Calculated properties

DFT (r2SCAN) predicts that Ti<sub>4</sub>CaS<sub>8</sub> (space group C2/m, No. 12) has a transport spin polarization of 2 %.
DFT (r2SCAN) gives CuSc<sub>4</sub>C<sub>2</sub>S (space group P-6m2, No. 187) a bandwidth of hyperbolic dispersion of 0.00 eV and a mean ε2 over 800–2500 nm (interband only, no Drude term) of 8.9.
MACE-MPA-0 (machine-learned potential) predicts that TiW2NbC2 (space group Pm) has a heat of formation of -0.37 eV atom⁻¹.
DFT (LDA) gives ZnLi<sub>4</sub>N<sub>2</sub> (space group R-3m, No. 166) a lowest Γ-point phonon frequency excluding acoustic modes (imaginary reported as negative) of 209.4 cm^-1.
r2SCAN+rVV10 gives Ag<sub>3</sub>RbBr<sub>6</sub> (space group P1, No. 1) an occupation n_4p per Rb atom of 6.0, a band center ε_4p − E<sub>F</sub> of occupied Rb states of -9.77 eV, an occupation n_4d per Ag atom of 9.7, a band center ε_4d − E<sub>F</sub> of occupied Ag states of -3.19 eV, an occupation n_4p per Br atom of 5.5 and a band center ε_4p − E<sub>F</sub> of occupied Br states of -2.21 eV.
CHGNet 0.3.0 (machine-learned potential) gives hexagonal cadmium(II) telluride (+1% uniaxial deformation along [0001], cell otherwise fixed) a lowest Γ-point phonon frequency excluding acoustic modes (imaginary reported as negative) of 18.05 cm^-1.
DFT (r2SCAN) predicts that Y3ScAu2 (space group Pmc21) has a reflectance at 450 nm of 44 %, a reflectance at 550 nm of 50 %, a reflectance at 633 nm of 53 % and a reflectance at 650 nm of 53 %.
r2SCAN+rVV10 with HSE06 band edges predicts that Sb-site Sn (SnSb) in ScSb<sub>3</sub>Te<sub>6</sub> (space group R-3m, No. 166) (remark: further charges may be stable) has a trap level E<sub>t</sub> − E<sub>v</sub> (0/-1) of 0.16 eV and a trap depth E<sub>c</sub> − E<sub>t</sub> (0/-1) of 0.82 eV.
r2SCAN+U predicts that Co<sub>2</sub>TeO<sub>6</sub> (space group P-31m, No. 162) has a V/N of 9.3 Å^3/atom.
PET-MAD-S 1.6 (machine-learned potential) predicts that Ta<sub>3</sub>S<sub>4</sub> (space group P6<sub>3</sub>/m, No. 176) has an elastic constant C<sub>44</sub> of 73.37 GPa, an ω<sub>max</sub>(Γ) of the simulation cell of 404.1 cm^-1, a VRH Poisson's ratio of 0.231, an aggregate compressional wave velocity V<sub>P</sub> of 4.713 km s⁻¹, a shear sound speed (polycrystalline) of 2.786 km s⁻¹ and a Debye temperature from elastic constants of 343.9 K.
DFT (r2SCAN) predicts that Y<sub>2</sub>K<sub>5</sub>Si<sub>4</sub>O<sub>13</sub>F (space group P2<sub>1</sub>/m, No. 11) has a hole effective mass along b of 1.3 mₑ and an effective mass of holes in the a direction of 32 mₑ.
r2SCAN+rVV10 predicts that Cd<sub>4</sub>RbAs<sub>2</sub>P (space group R-3m, No. 166) has a magnitude of C<sub>Q</sub>(As) of 28.1 MHz, a highest NQR transition frequency for As of 14.1 MHz, a principal EFG component V<sub>zz</sub> at the P site of -3.64 ×10²¹ V/m² and an electric field gradient asymmetry η at the phosphorus nucleus of 0.00.
r2SCAN+rVV10 predicts that Pt<sub>3</sub>CoTe<sub>8</sub> (space group C2/m, No. 12) has a V/N of 24.4 Å^3/atom.
r2SCAN+rVV10 gives Os-189 Mossbauer data on osmium(VII) oxide pentafluoride (OsOF<sub>5</sub>) (space group Pnma, No. 62) an isomer shift δ at the Os site referred to the iridium-189 source of -1.83 mm/s.
r2SCAN+rVV10 predicts that a film of Nb (110) on Ta-terminated TaN (0001) (tungsten carbide structure) (remark: this method failed its lab check) has a W<sub>sep</sub> of 5.28 J m-2, an interfacial work of adhesion (bounded above by 2γ of the metal) of 4.96 J m-2 and a contact angle of 0 deg.
r2SCAN+rVV10 with HSE06 band edges predicts that Na-site Mg (MgNa) in NaRbS (space group P4/nmm, No. 129) (in the growth environment that most promotes this defect) (remark: further charges may be stable) has a formation energy at the VBM for charge state +1 of -2.46 eV and a formation energy at the VBM for charge state 0 of 0.93 eV.